At the the RPA on formation and cohesion (on r2SCAN's orbitals) level, Be2SiO4 [I-42d] shows an ACFDT-RPA formation energy of -3.01 eV atom⁻¹ and an E_coh (RPA) of 5.96 eV atom⁻¹. Experiment gives Be2SiO4 (R-3) a formation enthalpy of -2149.3 kJ/mol, or -3.1823 eV/atom (298.15 K).